CsAsH [C2/m] by r²SCAN+rVV10 -> energy above the ground-state hull 7 meV atom⁻¹, atomisation energy per atom 2.49 eV/atom, density 4.18 g/cc
C22H16N2O2 [P-1, no. 2] by r²SCAN+rVV10 -> energy above the ground-state hull 142 meV atom⁻¹, atomisation energy per atom 5.42 eV/atom, density 1.54 g/cc
CsGaUO2(PO4)2 [P-1, no. 2] by r2SCAN -> energy above the ground-state hull 0.0 meV atom⁻¹, atomisation energy per atom 5.62 eV/atom, density 4.23 g/cc, E_form (SOC) -2.679 eV/atom
Cs2ZnSnCl6 [Fm-3m, no. 225] by r²SCAN+rVV10 -> energy above the ground-state hull 28 meV atom⁻¹, atomisation energy per atom 3.23 eV/atom, density 3.84 g/cc, E_form (SOC) -1.769 eV/atom
ZnFe2F6 [P21/c, no. 14] by r²SCAN+U -> energy above the ground-state hull 48 meV atom⁻¹, density 4.23 g/cc
NbP2NCl12 [C2/c, no. 15] by r²SCAN+rVV10 -> energy above the ground-state hull 0.0 meV atom⁻¹, atomisation energy per atom 3.29 eV/atom, density 2.42 g/cc
CaBrCl [P21/m, no. 11] by r²SCAN+rVV10 -> energy above the ground-state hull 18 meV atom⁻¹, atomisation energy per atom 4.20 eV/atom, density 2.85 g/cc
PbGe(PO4)2 [C2/m, no. 12] by r2SCAN -> energy above the ground-state hull 5 meV atom⁻¹, atomisation energy per atom 5.15 eV/atom, density 5.24 g/cc, E_form (SOC) -2.104 eV/atom
C6H8CuN6O8 [P21/c] by r²SCAN+rVV10 -> energy above the ground-state hull 306 meV atom⁻¹, atomisation energy per atom 4.63 eV/atom, density 2.31 g/cc
BaSrMgAsP [Cmc21, no. 36] by r²SCAN+rVV10 -> energy above the ground-state hull 3 meV atom⁻¹, atomisation energy per atom 3.79 eV/atom, density 4.06 g/cc
Na2Ca(CO3)2 [R-3] by r2SCAN -> energy above the ground-state hull 14 meV atom⁻¹, atomisation energy per atom 5.45 eV/atom, density 2.61 g/cc; vs experiment: Na2Ca(CO3)2 (nyerereite, Cmc21): density 2.47 g/cm³
Ce3UN6 [R-3, no. 148] by r2SCAN -> energy above the ground-state hull 0.0 meV atom⁻¹, atomisation energy per atom 6.22 eV/atom, density 7.67 g/cc, E_form (SOC) -1.641 eV/atom
Na2Mg2US6 [C2/m, no. 12] by r2SCAN -> energy above the ground-state hull 56 meV atom⁻¹, atomisation energy per atom 4.13 eV/atom, density 3.58 g/cc, E_form (SOC) -1.529 eV/atom
BaZnOSe [Cmcm, no. 63] by r2SCAN -> energy above the ground-state hull 25 meV atom⁻¹, atomisation energy per atom 4.21 eV/atom, density 5.91 g/cc
Tl3AsCl6 [P21/c, no. 14] by r²SCAN+rVV10 -> energy above the ground-state hull 34 meV atom⁻¹, atomisation energy per atom 2.86 eV/atom, density 5.18 g/cc, E_form (SOC) -1.008 eV/atom
cubic perovskite TlMnCl3 by r²SCAN+U+rVV10 -> energy above the ground-state hull 16 meV atom⁻¹, density 4.89 g/cc, E_form (SOC) -1.425 eV/atom; vs experiment: TlMnCl3 (phase not stated): density 4.856 g/cm³ (298 K, from lattice constants)
GeNb2O6 [Cc, no. 9] by r2SCAN -> energy above the ground-state hull 17 meV atom⁻¹, atomisation energy per atom 6.29 eV/atom, density 5.14 g/cc
C16H13Br2ClN2O3 [P21] by r²SCAN+rVV10 -> energy above the ground-state hull 295 meV atom⁻¹, atomisation energy per atom 4.94 eV/atom, density 1.90 g/cc
FrLiSO3·2H2O [Cm] by r2SCAN -> energy above the ground-state hull 47 meV atom⁻¹, density 3.67 g/cc, E_form (SOC) -1.462 eV/atom
Li4Co3Ti3Sn2O16 [Cm, no. 8] by r²SCAN+U -> energy above the ground-state hull 61 meV atom⁻¹, density 4.92 g/cc, E_form (SOC) -2.273 eV/atom
RbFe(HPO3)2 [P63mc, no. 186] by r²SCAN+U -> energy above the ground-state hull 26 meV atom⁻¹, density 3.16 g/cc
In7RhGeO8 [F-43m, no. 216] by r2SCAN -> energy above the ground-state hull 0.0 meV atom⁻¹, atomisation energy per atom 4.41 eV/atom, density 7.05 g/cc
CuAu-ordered Ga2AsP by r2SCAN -> energy above the ground-state hull 8 meV atom⁻¹, atomisation energy per atom 3.47 eV/atom, density 4.75 g/cc
C12H21CuN2Si [P-1] by r²SCAN+rVV10 -> energy above the ground-state hull 152 meV atom⁻¹, atomisation energy per atom 4.45 eV/atom, density 1.45 g/cc
Nd(HSeO3)(SeO3)·2H2O [P212121] by r²SCAN+rVV10 (remark: 4f levels left out) -> energy above the ground-state hull 0.0 meV atom⁻¹, density 3.78 g/cc
K2Pb4Si8O21 [P-1] by r2SCAN -> energy above the ground-state hull 0.0 meV atom⁻¹, atomisation energy per atom 5.73 eV/atom, density 4.62 g/cc, E_form (SOC) -2.552 eV/atom
MgSnF6 [Fm-3m, no. 225] by r2SCAN -> energy above the ground-state hull 12 meV atom⁻¹, atomisation energy per atom 4.44 eV/atom, density 3.49 g/cc, E_form (SOC) -3.156 eV/atom
Sr2Hf7O16 [R-3] by r2SCAN -> energy above the ground-state hull 4 meV atom⁻¹, atomisation energy per atom 7.48 eV/atom, density 8.92 g/cc, E_form (SOC) -3.734 eV/atom
Na2AgAlAs2 [Ibam, no. 72] by r2SCAN -> energy above the ground-state hull 0.0 meV atom⁻¹, atomisation energy per atom 2.94 eV/atom, density 4.33 g/cc
HfO2 [Pbcn] by r2SCAN -> energy above the ground-state hull 42 meV atom⁻¹, atomisation energy per atom 7.77 eV/atom, density 9.34 g/cc, E_form (SOC) -3.755 eV/atom; vs experiment: HfO2 (phase not stated): cohesive energy 7.98 eV per atom (atomization enthalpy at 298 K, from measured heats, thermochemical cycle), density 10.2 g/cm³, formation enthalpy -3.78 eV/atom
Zn2FeAl3O8 [R-3m, no. 166] by r²SCAN+U -> energy above the ground-state hull 10 meV atom⁻¹, density 4.81 g/cc
Bi4O5F2 [P21, no. 4] by r2SCAN -> energy above the ground-state hull 22 meV atom⁻¹, atomisation energy per atom 3.90 eV/atom, density 8.04 g/cc, E_form (SOC) -1.460 eV/atom